At the PBE level, O4SiZr [Cmc2_1, #36] shows a unit cell volume (24 atoms) of 572.4 Å³.